Simulation summary

compound; symmetry; theory; result
AgCuFeO2; Pnma; PBE+U; "unit cell volume 268.4 Å³; number of atoms in the cell 20"
CdMgS₂; R3m; PBEsol+D3; "cell volume (hexagonal axes) 281.7 Å³; number of formula units Z 3"
CdCr₂O₆Sn; R3; SevenNet-0 (machine-learned potential); "volume of the conventional unit cell (hexagonal axes) 349.8 Å³; number of formula units Z 3"
MgNaO₆ScW; R3; r²SCAN; cell volume (hexagonal axes, 30 atoms) 340.2 Å³